CsInTe2 [C2/c] by r²SCAN+rVV10 => a-axis hole effective mass 0.67 m₀, b-axis hole mass mh,b 0.67 m₀, out-of-plane hole effective mass (⊥ ab) 31 m₀
largely disordered Cu3Lu/a-ZrO2 stack, with 7 O/nm² at the interface by DFT (r2SCAN) (remark: a learned potential made the glass; this method failed its lab check) => metal gate effective work function 3.777 eV
Ca3Ce2PaN6 [C2/m, monoclinic] by DFT (r2SCAN) => Ce spin moment magnitude (with SOC) 0.46 Bohr magnetons, total spin mag. moment incl. SO coupling 0.98 μB per formula unit
Ba2Mn2O5 [Imma, orthorhombic] by r²SCAN+U => volume magnetization μ0M 0.70 T, spin polarization at the Fermi level 100 %
Y4Zr3O12 [P-1, triclinic] by DFT (r2SCAN) => hole effective mass mh* at 16° from [100] 2.0 m₀, valence-band hole effective mass at an angle of 20° to the reciprocal axis c* 4.4 m₀, effective hole mass along a direction 16 degrees from the crystallographic b axis 7.0 m₀
Ni5PdB6 [Cm, monoclinic] by MS0 => computed E_gap 0.0 eV
CsTaI6 [C2/c, monoclinic], neutral vacancy on the Ta sublattice (V_Ta), 32-atom cell by hybrid DFT (HSE06) (remark: doubtful: the cell, or its vacuum, may be too small for this result) => computed largest energy gap near the Fermi level 0.858 eV
LaZnSi [P-6m2] by r²SCAN with the coupling to phonons => γ (r2SCAN) 6.74 mJ/(mol K²)
CuZnGa2 [Cmcm, orthorhombic] by r²SCAN+SOC => cell volume per atom 15 Å^3/atom
Cu2CdGeTeSe3 [Cm, monoclinic] by r²SCAN+rVV10 (remark: without LO-TO splitting) => maximum zone-center phonon frequency (no LO-TO splitting) 259 cm⁻¹
Mo2Ru5GaB2 [P4/mbm, tetragonal] by DFT (r2SCAN) => main component Vzz of the EFG tensor at Mo -7.92 ×10²¹ V/m², ηQ(Mo) 0.83, magnitude of CQ(Mo) 4.22 MHz, highest-frequency Mo NQR line 1.15 MHz, main component Vzz of the EFG tensor at Ga 2.41 ×10²¹ V/m², ηQ(Ga) 0.00
NaYSn2Br8 [P2/m], 119Sn Mössbauer spectrum by r²SCAN+rVV10 => Sn Mössbauer shift δ (w.r.t. CaSnO3 or SnO2) 4.20 mm/s, Mössbauer quadrupole splitting of tin 0.31 mm/s, main component Vzz of the EFG tensor at Sn -3.32 ×10²¹ V/m², ηQ(Sn) 0.91
Tl3SbSe3 [P213, cubic] by r²SCAN+rVV10 => main component Vzz of the EFG tensor at Sb -19.4 ×10²¹ V/m², ηQ(Sb) 0.00, magnitude of CQ(Sb) 255 MHz, highest-frequency Sb NQR line 76.4 MHz, main component Vzz of the EFG tensor at Se 24.6 ×10²¹ V/m², ηQ(Se) 0.21
In6Te5S [Cm, monoclinic] by PBEsol+D3(BJ) (remark: doubtful) => CBM effective mass 0.06 m₀
MgCu2SiSSe3 [Cm], Cm order with 50% unlike pairs by GW (G0W0 from HSE06) => computed E_gap 2.0 eV
C13H19ClO3 [P-1, triclinic] by hybrid DFT (HSE06) => computed E_gap 5.3 eV
Na2CdSnCl6 [R3, rhombohedral] by r²SCAN+rVV10 => hull distance 38 meV atom⁻¹, cohesive energy of the solid 3.11 eV atom⁻¹, volumetric mass density 3.17 g/cc, formation energy with SOC -1.615 eV atom⁻¹
BaMn3(P2O7)2 [P21/c, monoclinic] by r²SCAN+U and HSE06 => frequency of the most intense IR-active phonon 1167 cm⁻¹, highest infrared intensity among the vibrational modes 1400 km/mol, total infrared absorption intensity 14921 km/mol, ωLO,max 1228 cm⁻¹
Co13Pt3 [Pmm2, orthorhombic] by DFT (r2SCAN) => bulk modulus B 227 GPa
Ti2Ta2NbB6 [Cmmm, orthorhombic] by DFT (r2SCAN) => mean atoms-in-molecules (AIM) basin volume for Ti 9.1 Å³, mean atoms-in-molecules (AIM) basin volume for Ta 13.8 Å³, mean atoms-in-molecules (AIM) basin volume for Nb 11.4 Å³, mean atoms-in-molecules (AIM) basin volume for B 9.5 Å³
1L-ZrS3 in contact with NiSi2 (111) by r²SCAN+rVV10 => unrelaxed W_sep 0.360 J m-2, interface distance d 3.06 Å, contact work function 4.646 eV, vacuum level shift on adding the 2D layer 0.115 eV
Zr3InN [Cmcm, orthorhombic], (130) surface plane by DFT (r2SCAN) => meta-GGA (r2SCAN) adsorption energy for *F -2.797 eV
Bi2FeSnO6 [P21/c, monoclinic] by r²SCAN+U => me* (19° from [001]) 0.59 m₀, conduction-band effective mass 19° off the bc-plane normal 1.2 m₀, me* along b 2.3 m₀
Yb3Ge5 [P-62m, hexagonal] by DFT (r2SCAN) => elastic stiffness C11 115 GPa, elastic stiffness C12 25.6 GPa, elastic stiffness C13 30.3 GPa, elastic stiffness C33 127 GPa, elastic stiffness C44 51.3 GPa
La2IrO6 [P21/c, monoclinic] by DFT (r2SCAN) => pressure derivative of the band gap -14.0 meV/GPa, computed dE_g/d ln V 1.07 eV, computed volume deformation potential of the minimum direct band gap 1.05 eV, volume dependence of the magnetic moment, ∂ln m/∂ln V 0.13, bulk modulus (K) 76.5 GPa
MgSrF2 [R-3m] by DFT (r2SCAN) => lowest Γ-point phonon frequency excluding acoustic modes (imaginary reported as negative) -51.16 cm⁻¹
CaYbH2Cl2 [P4mm], at 300 K by DFT (r2SCAN) => κL 2.9 W m-1 K-1, κ_lat without phonon-isotope scattering 2.9 W m-1 K-1, κph with boundary scattering for 100 nm grains 2.2 W m-1 K-1, lattice thermal diffusivity αL 1.6 mm²/s, ρc_v 1.79 MJ/(m³ K), Cv-weighted anharmonic phonon linewidth as % of frequency 2.5
PdAu2Zn2 [R-3m] by PBEsol with spin–orbit coupling => ħω_max 26 meV
La7Ir5 [C2/m, monoclinic] by DFT (r2SCAN) => volumetric mass density 9.57 g/cc, energy relative to the most stable decomposition products 9 meV atom⁻¹, cohesive energy of the solid 6.01 eV atom⁻¹, total DOS at the Fermi energy 0.60 per eV per atom
Ba2Au3In4Sb [P-4m2, tetragonal] by DFT (r2SCAN) => ħω_p (intraband, unscreened) 3.17 eV, lowest principal unscreened plasma frequency 1.56 eV, lowest plasmon energy ħω_pl 10.37 eV, LSPR quality factor −ε′/ε″ (λ = 633 nm) 0.16, solar absorptance αs (opaque) 39 %, light transmittance τv of a 10 nm layer 27 %
C28H46Ni [P-1, triclinic] by r²SCAN+rVV10 => hull distance 85 meV atom⁻¹, cohesive energy of the solid 4.49 eV atom⁻¹, volumetric mass density 1.24 g/cc
cubic Y2O3 [Ia-3, cubic], substitutional Zr on the Y site (Zr_Y), site 8a at 0 0 0 by hybrid DFT (HSE06) (remark: further charges may be stable) => (+/0) CTL above the VBM 5.04 eV, (+/0) CTL below the CBM 0.61 eV, (0/-) CTL above the VBM 5.42 eV, (0/-) CTL below the CBM 0.23 eV